Computed values

UReB3 in P63/mmc was studied in r2SCAN, where its cell volume V (10 atoms) equals 113.4 Å³ and its volume per atom equals 11.34 Å³.
Within GFN1-xTB (tight binding), Sn$_2$GeSi$_5$ in Amm2, #38 is found to have a cell volume V of 392.0 Å³ and a number of atoms in the cell of 16.
intermetallic Mg$_2$Tl in P$\bar{6}$2m, #189 was studied in r2SCAN, where its cell volume V (Z = 3) equals 207.3 Å³.
Within r2SCAN, LuHS in P$\bar{6}$m2, #187 is found to have a cell volume V (3 atoms) of 41.97 Å³ and a volume per atom of 13.99 Å³.
Within PET-OMAD-S (machine-learned potential), orthorhombic PtSi in Pnma is found to have a cell volume V (Z = 4) of 118.9 Å³.
Within LDA, intermetallic Sc$_2$Co in I4/mcm, #140 is found to have a cell volume V of 205.9 Å³ and a number of formula units Z of 4.
Within HSE06, intermetallic TaGaAl$_2$ in I4/mmm, #139 is found to have a cell volume V of 125.5 Å³, a number of formula units Z of 2 and a volume per atom of 15.69 Å³.
Within r2SCAN+U, Y2Mn2O5 in C2/m is found to have a cell volume V of 246.2 Å³ and a number of atoms in the cell of 18.
Li$_2$Ga$_2$SeTe$_3$ in C2, #5 was studied in SevenNet-l3i5 (machine-learned potential), where its cell volume V (16 atoms) equals 465.1 Å³.
ThBi$_4$Te (thorium bismuth telluride) in P4/nmm, #129 was studied in vdW-DF-cx, where its cell volume V equals 390.0 Å³ and its number of atoms in the cell equals 12.
Within MS2, zinc-blende aluminium arsenide in F$\bar{4}$3m, #216 is found to have a cell volume V (8 atoms) of 183.7 Å³ and a volume per atom of 22.97 Å³.
Within PBEsol, Co$_3$NiSi$_8$ (cobalt nickel silicide) in Pm$\bar{3}$m, #221 is found to have a cell volume V (12 atoms) of 150.9 Å³.
intermetallic ScCu$_2$ in I4/mmm, #139 was studied in r2SCAN+D3, where its cell volume V equals 86.88 Å³ and its number of atoms in the cell equals 6.
intermetallic CdMg$_2$Bi$_2$ in P$\bar{3}$m1, #164 was studied in r2SCAN, where its cell volume V (5 atoms) equals 143.6 Å³ and its volume per atom equals 28.73 Å³.
intermetallic Ta$_2$Sn in P6$_3$/mmc, #194 was studied in HSE06, where its cell volume V (Z = 2) equals 112.8 Å³ and its volume per atom equals 18.81 Å³.
Within LDA, Si$_5$C$_4$Ge in R3m, #160 is found to have a cell volume V (hexagonal axes) of 361.1 Å³ and a number of formula units Z of 3.
ScCo$_4$B$_4$ (scandium cobalt boride) in P4$_2$/nmc, #137 was studied in r2SCAN, where its cell volume V (Z = 2) equals 164.7 Å³.
Within r2SCAN, Eu5Si3H in I422 is found to have a cell volume V (36 atoms) of 905.4 Å³ and a volume per atom of 25.15 Å³.
TiO2 in P21/m was studied in r2SCAN, where its cell volume V equals 58.50 Å³ and its number of atoms in the cell equals 6.
K$_3$InP$_2$ (potassium indium phosphide) in Ibam, #72 was studied in r2SCAN+rVV10, where its cell volume V (24 atoms) equals 739.2 Å³.
L12 HfRh$_3$ was studied in LAK, where its cell volume V (4 atoms) equals 62.86 Å³.
Within PBEsol, HgMg$_4$S$_3$Se$_2$ in Imm2, #44 is found to have a cell volume V of 489.8 Å³ and a number of formula units Z of 2.
CsCl-type LuHg in Pm$\bar{3}$m, #221 was studied in PBEsol, where its cell volume V equals 46.36 Å³, its number of atoms in the cell equals 2 and its volume per atom equals 23.18 Å³.
LiMgOs$_2$Si$_2$ (lithium magnesium osmium silicide) in P4mm, #99 was studied in r2SCAN, where its cell volume V (6 atoms) equals 98.94 Å³.
Fe9Pt2Pd in P4/mmm was studied in PBE, where its cell volume V (Z = 1) equals 156.1 Å³.
Within r2SCAN+rVV10, Ba$_2$ZrMnO$_6$ (barium zirconium manganese oxide) in Fm$\bar{3}$m, #225 (remark: not the ground state) is found to have a cell volume V (Z = 4) of 521.6 Å³ and a volume per atom of 13.04 Å³.
BeSiAs2 in Pmc21 was studied in r2SCAN, where its cell volume V equals 151.3 Å³ and its number of atoms in the cell equals 8.
Within MACE-MPA-0 (machine-learned potential), intermetallic InGaBi$_2$ in P3m1, #156 is found to have a cell volume V of 143.7 Å³ and a number of formula units Z of 1.
KAgAlF$_5$ (potassium silver aluminum fluoride) in Pmmm, #47 was studied in PET-MAD-S 1.6+D3(BJ) (machine-learned potential), where its cell volume V (8 atoms) equals 117.1 Å³.
Within PBEsol, intermetallic Ba$_4$Mg$_4$AlGa$_3$ in I4mm, #107 is found to have a cell volume V of 711.2 Å³ and a number of formula units Z of 2.
Within HSE06, Cu$_2$InBSe$_4$ in I$\bar{4}$, #82 is found to have a cell volume V of 332.8 Å³ and a number of formula units Z of 2.
Within rev-vdW-DF2, WNb$_3$S$_7$Se in P3m1, #156 is found to have a cell volume V of 231.9 Å³ and a number of atoms in the cell of 12.